| Formula | Symmetry | Case | Method | Calculated electronic band gap [eV] |
|---|---|---|---|---|
| Ba2Y2O5 | C2/m | -1.5% uniaxial strain along [100] | BEEF-vdW | 3.0 |
| MgSi16O32 | P2/m | - | HSE06 hybrid DFT | 3.2 |